DFT results

With r²SCAN, we obtain for orthorhombic Ti$_{4}$Fe$_{2}$As$_{3}$ [Amm2] a cell volume of 263.5 Å³ and a number of atoms in the cell of 18.
With PW91, we obtain for hexagonal K$_{2}$S [P6$_{3}$/mmc] a cell volume (6 atoms) of 177.1 Å³.
Calculations on In5AlAs4N2 [Pmm2] with PBEsol yield a cell volume (12 atoms) of 264.7 Å³ and a volume per atom of 22.06 Å³.
Calculations on CaP2GeO6 [R-3] with MACE-MPA-0 (machine-learned potential) (remark: doubtful: it relaxed to a cell whose proportions differ from the given one's by over 8%) yield a cell volume (hexagonal axes, 30 atoms) of 423.3 Å³ and a volume per atom of 14.11 Å³.
Calculations on monoclinic MgV$_{10}$Cu$_{7}$ [C2/m] with r²SCAN yield a cell volume of 942.5 Å³, a number of formula units Z of 4 and a volume per atom of 13.09 Å³.
With PET-MAD-S 1.6 (machine-learned potential), we obtain for InB2P3 [R3] a cell volume (hexagonal axes) of 576.7 Å³, a number of formula units Z of 6 and a volume per atom of 16.02 Å³.
Calculations on orthorhombic GeSiO$_{4}$ [Pmn2$_{1}$] with rigid-ion Morse (force field) yield a cell volume (12 atoms) of 106.4 Å³ and a volume per atom of 8.868 Å³.
Calculations on trigonal LaAlWO$_{6}$ [P312] with GAM yield a cell volume (9 atoms) of 118.3 Å³.
Calculations on Fe7InN2 [Fm-3m] with PBEsol yield a cell volume of 425.5 Å³, a number of formula units Z of 4 and a volume per atom of 10.64 Å³.
With PBE, we obtain for orthorhombic WO$_{3}$ [Pbca] a cell volume of 457.1 Å³ and a number of atoms in the cell of 32.
Calculations on orthorhombic YScCu$_{2}$O$_{2}$TeSe [Imm2] with PBEsol yield a cell volume of 519.9 Å³ and a number of formula units Z of 4.
With HSE06, we obtain for triclinic CsYIn$_{2}$Br$_{3}$Cl$_{3}$ [P1] a cell volume of 401.0 Å³, a number of formula units Z of 1 and a volume per atom of 40.10 Å³.
Calculations on trigonal CdMg$_{2}$ZnS$_{4}$ [P3m1] with r²SCAN yield a cell volume (8 atoms) of 180.0 Å³ and a volume per atom of 22.51 Å³.
Calculations on FeSnNi6 [P4/mmm] with MACE-MPA-0 (machine-learned potential) yield a cell volume of 192.0 Å³, a number of atoms in the cell of 16 and a volume per atom of 12.00 Å³.
With PBEsol, we obtain for monoclinic Ag$_{2}$Ga$_{4}$As$_{2}$Se$_{3}$S [C2] a cell volume (24 atoms) of 558.0 Å³.
Calculations on TbS [Fm-3m] with r²SCAN yield a cell volume of 169.8 Å³ and a number of formula units Z of 4.
With RPBE, we obtain for trigonal GaAlN$_{2}$ [P3m1] a cell volume of 46.64 Å³, a number of atoms in the cell of 4 and a volume per atom of 11.66 Å³.
Calculations on HfVO4 [P4/mmm] with CHGNet 0.3.0 (machine-learned potential) yield a cell volume (Z = 1) of 60.70 Å³ and a volume per atom of 10.12 Å³.
Calculations on NOF [P212121] with HSE06+D3(BJ) (remark: doubtful: it relaxed to a cell whose proportions differ from the given one's by over 8%) yield a cell volume (Z = 4) of 198.3 Å³.
Calculations on tetragonal Sc$_{2}$AsN [P4/mmm] with PET-OMat-S (machine-learned potential) yield a cell volume (4 atoms) of 65.51 Å³.
With r²SCAN, we obtain for Hf4AlP [P4/mcc] a cell volume (Z = 2) of 226.0 Å³.
Calculations on monoclinic Mg$_{2}$HfZrN$_{4}$ [P2/m] with HISS+SOC yield a cell volume of 89.66 Å³ and a number of formula units Z of 1.
With LDA, we obtain for hexagonal MgZnO$_{2}$ [P$\bar{6}$m2] a cell volume of 43.99 Å³ and a number of formula units Z of 1.
With PET-MAD-S 1.6 (machine-learned potential), we obtain for monoclinic Sc$_{3}$AlN$_{4}$ [C2/m] a cell volume of 169.0 Å³ and a number of formula units Z of 2.
Calculations on orthorhombic HoScOs [Pnma] with r²SCAN yield a cell volume (12 atoms) of 255.1 Å³.
With HSE06, we obtain for cubic Ti$_{6}$In$_{2}$N [Fm$\bar{3}$m] a cell volume of 573.5 Å³ and a number of atoms in the cell of 36.
Calculations on orthorhombic TiAlCoCu$_{2}$ [Cmcm] with MACE-MPA-0 (machine-learned potential) yield a cell volume of 256.7 Å³, a number of formula units Z of 4 and a volume per atom of 12.83 Å³.
With r²SCAN, we obtain for Sc2Ni2Sn [P4/mbm] a cell volume of 168.2 Å³ and a number of formula units Z of 2.
With r²SCAN, we obtain for cubic PdGa$_{2}$ [Fm$\bar{3}$m] a cell volume of 207.8 Å³, a number of atoms in the cell of 12 and a volume per atom of 17.32 Å³.
With r²SCAN+rVV10, we obtain for triclinic Na$_{2}$AgICl$_{6}$ [P1] a cell volume of 273.7 Å³, a number of atoms in the cell of 10 and a volume per atom of 27.37 Å³.
Calculations on monoclinic CsSc$_{2}$Br$_{6}$ [C2/m] with r²SCAN+rVV10 yield a cell volume (18 atoms) of 661.7 Å³ and a volume per atom of 36.76 Å³.
Calculations on orthorhombic Cu$_{2}$SnTeSe$_{2}$ [Imm2] with r²SCAN yield a cell volume of 299.5 Å³, a number of atoms in the cell of 12 and a volume per atom of 24.96 Å³.